Computed values

Crystal  Space group  Method  Result
SnPbSi₆  R3m, no. 160  GFN1-xTB (tight binding)  cell volume V (hexagonal axes) 591.0 Å³; number of atoms in the cell 24
Sm2Mn3Sb4S12  C2/m  PBEsol  volume of the conventional unit cell (Z = 2) 871.5 Å³; volume per atom 20.75 Å³
Li₂ZnBr₄ (lithium zinc bromide)  P-42m, no. 111  r2SCAN  volume of the unit cell (7 atoms) 190.8 Å³
Na₄SrCl₆  Cmcm, no. 63  r2SCAN  unit cell volume 1042 Å³; number of formula units Z 4; volume per atom 23.68 Å³
LiIr₂O₄  Fd-3m, no. 227  r2SCAN  volume of the conventional unit cell 645.1 Å³; number of atoms in the cell 56
Nd2MnGaO6  P21/c  PBE+U  unit cell volume (Z = 2) 245.8 Å³
Ti₄O₃N₂  Pmmn, no. 59  r2SCAN  volume of the unit cell 181.3 Å³; number of atoms in the cell 18
ScGa₂AlN₄  Pm, no. 6  LDA  unit-cell volume 92.52 Å³; number of atoms in the cell 8
GaScN2  P3m1  LDA  unit cell volume (4 atoms) 50.03 Å³
SrCl₆F₂  P-1, no. 2  r2SCAN+rVV10  unit cell volume (Z = 1) 217.7 Å³
LiPoO₂Br  P2₁/m, no. 11  r2SCAN+rVV10  unit-cell volume (Z = 2) 183.0 Å³
TaGa  P4/mmm  r2SCAN+rVV10  unit cell volume 32.26 Å³; number of atoms in the cell 2
Ta₄W₅  P-3m1, no. 164  PET-OMAD-S (machine-learned potential)  unit cell volume 148.1 Å³; number of formula units Z 1; volume per atom 16.46 Å³
L12 La3In  Pm-3m  r2SCAN+rVV10  cell volume V 128.0 Å³; number of atoms in the cell 4
Sc5GaS4  I4/m  r2SCAN  volume of the unit cell (20 atoms) 367.8 Å³
InSbTe₂  R-3m, no. 166  r2SCAN+rVV10  volume of the unit cell (hexagonal axes, 12 atoms) 376.0 Å³